Computed values

Formula & Space group & Method & Result \\
\hline
Li$_{2}$SO$_{4}$·H$_{2}$O & No. 4 & PBE+D3 & cell volume V 204.0 Å³; number of atoms in the cell 20; volume per atom 10.20 Å³ \\
Zr$_{4}$Au$_{3}$In & No. 123 & DFT (PBEsol) & unit cell volume 155.2 Å³; number of formula units Z 1 \\
Y$_{5}$GeTe$_{4}$ & No. 87 & r2SCAN+rVV10 & cell volume (20 atoms) 566.6 Å³ \\
NdMn$_{4}$Bi$_{12}$ & No. 204 & DFT (PBE) & unit cell volume (Z = 2) 994.2 Å³ \\
C$_{4}$S$_{6}$ & No. 14 & rVV10 & volume of the conventional unit cell 381.9 Å³; number of formula units Z 2; volume per atom 19.10 Å³ \\
Mg2MoO4 & C2/c & DFT (PBEsol) & unit cell volume (Z = 4) 445.7 Å³ \\
InGaN$_{2}$ & No. 31 & DFT (PBE) & unit-cell volume 110.3 Å³; number of atoms in the cell 8; volume per atom 13.79 Å³ \\
Mn$_{2}$FeCuSb$_{2}$ & No. 160 & DFT (PBE) & cell volume V (hexagonal axes) 316.6 Å³; number of formula units Z 3 \\